Computed values

LDA gives Fe2CoGe (space group F-43m) a volume of the conventional unit cell (Z = 4) of 174.0 Å³.
r2SCAN+D3(BJ) predicts that ScSe3 (space group Cmcm) has a volume of the conventional unit cell (Z = 4) of 335.2 Å³.
HSE06 gives Ba2Cu2O3 (space group P-1) a unit cell volume of 149.3 Å³, a number of atoms in the cell of 7 and a volume per atom of 21.33 Å³.
r2SCAN+rVV10 gives La2ICl5 (space group Pm) a unit cell volume of 225.0 Å³, a number of formula units Z of 1 and a volume per atom of 28.13 Å³.
r2SCAN+D3(BJ)-ATM predicts that LaBiAl2O6 (space group R3) has a unit cell volume (hexagonal axes, 30 atoms) of 326.1 Å³.
r2SCAN gives TaAl (space group P4/mmm) a unit cell volume of 33.16 Å³, a number of atoms in the cell of 2 and a volume per atom of 16.58 Å³.
PBEsol predicts that RhO2 (space group I4/m) has a cell volume of 306.7 Å³, a number of atoms in the cell of 24 and a volume per atom of 12.78 Å³.
HISS gives K2NiF2Br2 (space group C2/m) a conventional cell volume of 315.9 Å³, a number of atoms in the cell of 14 and a volume per atom of 22.57 Å³.
PET-MAD-S 1.6 (machine-learned potential) gives BaZrTe3 (space group P63/mmc) a cell volume of 347.6 Å³ and a number of atoms in the cell of 10.
r2SCAN predicts that WMoB4 (space group P-6m2) has a volume of the unit cell of 109.6 Å³ and a number of formula units Z of 2.
PET-OMAD-S+D3(BJ) (machine-learned potential) predicts that Mg2SnPbS2Se2 (space group Cm) has a unit cell volume of 344.7 Å³ and a number of formula units Z of 2.
optB86b-vdW gives Th3Si2 (space group P4/mbm) a unit-cell volume (Z = 2) of 252.9 Å³ and a volume per atom of 25.29 Å³.
TM gives IrPtSi2 (space group Pmc21) a unit cell volume (Z = 2) of 115.1 Å³ and a volume per atom of 14.38 Å³.
PBEsol gives antifluorite Mg2Pb a unit-cell volume of 318.5 Å³ and a number of formula units Z of 4.
HSE06+D3(BJ) gives eta-Hf3N2 (space group R-3m) a unit cell volume (hexagonal axes) of 202.1 Å³, a number of formula units Z of 3 and a volume per atom of 13.47 Å³.
PBEsol predicts that BaAl2SnO6 (space group P4/mmm) has a unit cell volume (10 atoms) of 106.6 Å³.
r2SCAN+rVV10 predicts that K2TlAs (space group P21/m) has a unit cell volume (8 atoms) of 277.0 Å³.
PBEsol gives HfZrGeSiO8 (space group Pm) a volume of the unit cell of 127.1 Å³ and a number of formula units Z of 1.
MACE-MPA-0 (machine-learned potential) predicts that La4NiPt3Bi4 (space group P-43m) has a unit cell volume of 327.7 Å³ and a number of formula units Z of 1.
PBEsol gives Al2Tl2SSe3 (space group P3m1) a unit cell volume of 178.9 Å³ and a number of atoms in the cell of 8.
PBE gives ScInN2 (space group P3m1) a unit cell volume of 61.18 Å³ and a number of formula units Z of 1.
revPBE+D3 predicts that cubic Mg2Sn has a conventional cell volume of 297.0 Å³ and a number of formula units Z of 4.
SCAN predicts that MgCd3O4 (space group Amm2) has a unit cell volume of 251.8 Å³ and a number of formula units Z of 2.
PBEsol predicts that Ba2AgSb (space group Fm-3m) has a unit cell volume of 544.8 Å³ and a number of formula units Z of 4.
HISS gives Ba3AlO5 (space group I4/mcm) a unit cell volume of 598.6 Å³ and a number of formula units Z of 4.
r2SCAN predicts that ScPt2In7 (space group I4/mmm) has a unit cell volume (20 atoms) of 449.2 Å³ and a volume per atom of 22.46 Å³.
r2SCAN predicts that SrMgAg2Zn2 (space group P-3m1) has a unit cell volume (6 atoms) of 130.1 Å³.
r2SCAN gives Na4P2Se6 (space group Cmce) a unit-cell volume (Z = 4) of 1265 Å³.
r2SCAN+U gives NaVTeO6 (space group P-421m) a unit cell volume of 210.4 Å³ and a number of formula units Z of 2.
OFR2 gives Ba3SrAg4Se6 (space group Cm) a volume of the conventional unit cell of 750.6 Å³ and a number of atoms in the cell of 28.
LDA predicts that Rb2ZrBr6 (space group I4/m) has a unit cell volume (18 atoms) of 551.7 Å³ and a volume per atom of 30.65 Å³.
PBEsol gives Cu2Sn (space group P-3m1) a cell volume V of 91.92 Å³, a number of atoms in the cell of 6 and a volume per atom of 15.32 Å³.